Simulation summary

crystal  symmetry  theory  remark  magnetization M [μ_B/atom]
Dy4Ra3O9  R32  r²SCAN  4f moments left out  0.0
HfO  P-62m  r²SCAN  -  0.0
AlKSiS4  I-4  LDA  -  0.0
Pb3C2O6F2  Cm  r2SCAN+rVV10  -  0.0
Ta3NaO7  I-4m2  r2SCAN+rVV10  -  0.0
CdBiAsBr2  P3m1  rev-vdW-DF2  -  0.0
Pd9SrSi2P3  P6_3/mmc  r²SCAN  -  0.0
BaCu2Se2  I4/mcm  r2SCAN+rVV10  -  0.0
BiBa2O  I4/mcm  PBE  -  0.0
Mn3Cd2O8  C2/m  r2SCAN+rVV10  -  0.0
NiCdF6  R-3  r2SCAN+U  -  0.0
CoHf3  I-42m  r²SCAN  -  0.1